Calculated properties

Compound  Symmetry  Functional  Remark  Formation enthalpy [eV atom⁻¹]  measured
tetragonal KBH₄  -  PET-MAD (a learned potential that was trained on r2SCAN), at its own relaxed structure and not DFT's  -  -0.5  KBH4 (Fm-3m): formation enthalpy = -227.4 kJ/mol (298 K)
rock-salt AgBr  Fm3̄m  DFT-HSE06  -  -0.5  formation enthalpy = -0.5157 eV/atom (298 K)
hexagonal AuNi₂Sn₃  P6₃/mmc  DFT-HSE06  doubtful: it includes the strain energy of another functional's geometry  -0.3  -
cubic Rb₂IrCl₆  Fm3̄m  r2SCAN+rVV10  -  -1.5  formation enthalpy = -290.9 kcal/mol, or -1.402 eV/atom (298 K)
tetragonal Pd₃As  I4̄  DFT-r2SCAN  -  -0.4  -
triclinic C₁₂H₃₂Er₂O₂₂  P1̄  r2SCAN+rVV10  -  -1.1  -
triclinic AgTcH₂Cl₈  P1̄  r2SCAN+rVV10  -  -0.8  -
tetragonal ScPt₆Cd  P4/mmm  SevenNet-l3i5 (machine-learned potential)  -  -0.6  -
cubic ZrC₁₂  Fm3̄m  DFT-r2SCAN  -  2.2  -
orthorhombic CsNaMg₂SbAs  Imm2  optPBE-vdW  -  -0.6  -
cubic Y₃ScAl₄  Im3̄m  DFT-r2SCAN  -  -0.4  -
orthorhombic WRuCu₂Al₆  Amm2  DFT-HSE06  doubtful: it includes the strain energy of another functional's geometry  -0.2  -
cubic ZrB₁₂  Fm3̄m  r2SCANh  -  -0.2  -
monoclinic Mg₅MnS₆  C2/m  DFT-r2SCAN  -  -1.6  -
trigonal Nb₃Mn₇FeIn  P3m1  DFT-r2SCAN  -  0.0  -
monoclinic Li₃MgPd₄Zn₄  Cm  DFT-PBEsol  -  -0.5  -